Computed values

- Rb₂Zn₂AsP (space group P6̄m2), P vacancy (V_P): r2SCAN+rVV10 with HSE06 band edges (remark: further charges may be stable) no. of unpaired electrons for defect charge +1 0.00, no. of unpaired electrons for defect charge 0 1
- barium lanthanum tantalum oxide Ba₃LaTa₂O₉ (space group P3̄m1): r2SCAN Drude plasma energy ħΩ_p 2.62 eV, rms Fermi velocity ⟨v_F²⟩^(1/2) 4.01 ×10⁵ m/s, figure of merit ρ0λ 29.2 ×10⁻¹⁶ Ω m², minimum plasma frequency 2.47 eV, largest principal value of ωp 2.69 eV, product of bulk resistivity and mean free path (ρ0λ) along the optimal axis 28.4 ×10⁻¹⁶ Ω m²
- C₆H₅BrN₂ (space group P2₁/c): r2SCAN+rVV10 shifted to the HSE06 gap calculated optical absorption onset relative to Eg 0.05 eV, photon energy at which the direct absorption coefficient reaches 10 μm⁻¹ 2.99 eV, α at 589 nm (direct transitions only) 0.00 per μm, theoretical maximum power conversion efficiency of a 0.5 μm thick solar cell from direct absorption 7.9 %
- orthorhombic Cu₃Sn (100)/rhombohedral bismuth (0001) stack: r2SCAN+rVV10 W_sep 0.67 J/m2, minimum atom–atom distance between film and substrate 2.90 angstrom, work function difference (film minus the substrate) 0.49 eV
- PdAuIn₂ intermetallic (space group P3̄m1), (0001)-plane biaxial strain: +3%, cell clamped out of plane: HSE06 lowest optical phonon frequency at Γ (imaginary shown as negative) 71.90 cm-1
- Hf2Zn3In (space group Fmmm), neutral Hf-on-In antisite, 36-atom cell, from the pure elements: r2SCAN+rVV10+SOC (remark: doubtful: it includes the strain energy of another functional's geometry) formation energy E_f 1.5 eV
- copper tin antimonide CuSn₂Sb₃ (space group Cc), (110) surface plane, outermost layer Cu, subsurface Sb: r2SCAN+rVV10 electron work function 4.5 eV
- C₁₀H₁₂BrNO₄ (space group P1̄): r2SCAN+rVV10 shifted to the HSE06 gap 589 nm refractive index along an indicatrix axis inclined at 37° to a 1.59, RI at 589 nm (vibration direction 13° from b) 1.81, 589 nm refractive index along an indicatrix axis inclined at 54° to a 1.86
- calcium copper zinc phosphide Ca₄Cu₃Zn₂P₅ (space group P6₃/mmc): r2SCAN incompressibility 78 GPa
- rhodium selenide RhSe₂ (space group Pnnm): r2SCAN worst-axis resistivity scaling figure of merit ρ0 × λ 13.4 ×10⁻¹⁶ Ω m²
- Cu₂HgSiTe₂Se₂ (space group C2), hole carriers: r2SCAN + spin-orbit coupling (remark: The undoped crystal's own electrons and holes change the coefficient by 10 μV/K or more up to 10¹⁹ per cm³ at 600 K and up to 10²⁰ at 900 K, and the second set's often at heavier doping and lower temperature too. Those values, of which some even have their sign reversed, hang on the gap, and on giving electrons and holes the same relaxation time. r2SCAN usually makes a gap too narrow. HSE06 gives these bands a gap of 0.76 eV) peak τ-scaled power factor σS²/τ at 300 K 8.7 ×10¹⁰ W/(m K² s), peak τ-scaled power factor σS²/τ at 600 K 30 ×10¹⁰ W/(m K² s), peak τ-scaled power factor σS²/τ at 900 K 52 ×10¹⁰ W/(m K² s)
- radium lanthanum nickel oxide RaLa₃Ni₂O₈ (space group Amm2): r2SCAN+U energy separation between the spin-up and spin-down valence band maxima 0.42 eV, opposite-spin conduction band edge above the CBM 1.67 eV
- cesium lead magnesium bromide Cs₃Pb₂MgBr₉ (space group P3̄m1): r2SCAN+rVV10 electron effective mass 0.37 m_e
- VRhPdCu (space group P4mm): r2SCAN antiferromagnetic-to-paramagnetic transition temperature 265 K, T_MFA 319 K, Curie–Weiss temperature 179 K, magnon bandwidth 219 meV, maximum magnon velocity v_max 36 km s⁻¹
- strontium nickel rhenium oxide SrNiReO₆ (space group C2): r2SCAN+U average volume of strontium atoms by Bader partitioning 17.6 Å³, average volume of nickel atoms by Bader partitioning 7.6 Å³, average volume of rhenium atoms by Bader partitioning 8.7 Å³, average volume of oxygen atoms by Bader partitioning 14.3 Å³
- sodium zinc chromium chloride NaZnCrCl₆ (space group P3̄1c): HSE06 calculated band-gap energy 4.1 eV
- scandium manganese germanide Sc₃Mn₂Ge₃ (space group P6₃/mcm): r2SCAN highest spin moment in any atom-centred sphere 3.81 Bohr magnetons, energy of the most stable non-altermagnetic spin configuration with respect to the most stable altermagnetic one -86 meV per magnetic atom
- chromium molybdenum nitride CrMoN₂ (space group R3m): r2SCAN incompressibility 285 GPa
- iron copper silicide Fe₃CuSi₄ (space group R3): HSE06 net magnetization 0.4 μB/atom
- tantalum germanide TaGe₂ (space group P6₄22), constrained to the TaSi₂ lattice: LDA (remark: doubtful) density of electronic states g(E) within roughly 0.2 eV on either side of the Fermi level 0.348 states/eV per atom
- Si₃BC₃S (space group P3̄m1): diffusion Monte Carlo on cohesion (with LDA's fixed nodes) DMC cohesive energy 6.10 eV atom⁻¹
- iron aluminum boride Fe₃Al₂B₂ (space group Cmmm): r2SCAN (remark: the magnetic order is undecided) net magnetization 0.0 μB/atom
- BiSbTe3 (space group R3m), Te on Sb's site, in the growth that favours it most: r2SCAN+rVV10 with HSE06 band edges defect formation enthalpy with the Fermi energy at midgap 0.62 eV
- InGaB2N4 (space group I-42m): PBEsol reciprocal of the direction-averaged inverse hole effective mass 0.467 m_e, G_Hill 140.0 GPa, Young's modulus (Voigt–Reuss–Hill average) 351.3 GPa, elastic constant C11 354.3 GPa, elastic constant C12 169.2 GPa
- Hf₂Ni intermetallic (space group I4/mcm), (310) surface plane, spin polarisation off: r2SCAN E_surf 2.1 J/m2
- Zr₂NbZn intermetallic (space group P4/mmm): r2SCAN λ_dip (reflectance) 620 nm, reflectivity at the dip wavelength 50 %
- RbCrGeS₃ (space group P2₁/m): r2SCAN effective valence band density of states (300 K) 6.4e+19 cm⁻³, energy offset ΔE to the next same-spin valence band 0.86 eV, energy spacing ΔE between the α- and β-spin valence-band tops 0.14 eV
- strontium gallium phosphide Sr₃Ga₂P₄ (space group C2/c): r2SCAN average ħω_LO 31 meV
- double perovskite La₂NiPtO₆: r2SCAN atomic volume 12 A^3/atom
- sodium zinc tin sulfide Na₂ZnSn₂S₆ (space group Fdd2): PBEsol calculated direct band gap 1.70 eV; vs observed: band gap 2.71 eV (orthorhombic)
- chalcopyrite BeGeP₂(110) surface: r2SCAN+rVV10 E_surf 1.3 J/m2
- Mg4Ni3In8 (space group P-4m2): r2SCAN enthalpy of formation -0.1 eV atom⁻¹